Computed values

Ti2C (space group P-3m1) by AM05 => cell volume 38.84 Å³, number of atoms in the cell 3, volume per atom 12.95 Å³
SrMg2PtGe (space group I4mm, no. 107) by r2SCAN+SOC => volume of the conventional unit cell (Z = 2) 224.4 Å³
PbGe2Si5 (space group R3m, no. 160) by r2SCAN+SOC => unit cell volume (hexagonal axes) 547.4 Å³, number of formula units Z 3
Na4CuO3 (space group Cc, no. 9) by DFT-LDA => unit-cell volume (Z = 4) 430.4 Å³